Compound & Symmetry & Case & Functional & Calculated band gap [eV] \\
\hline
(111)-oriented cubic NbMo surface & #227 & 11.1 Å thick & HSE06 & 0.0 \\
rhombohedral ordered Hg$_{0.25}$Mg$_{0.75}$S$_{0.75}$Te$_{0.25}$ & #160 & - & r²SCAN & 0.7 \\
rhombohedral K$_4$PuO$_6$ & #167 & - & HSE06 & 2.3 \\
monoclinic MnRhAs & #14 & - & r²SCAN & 0.0 \\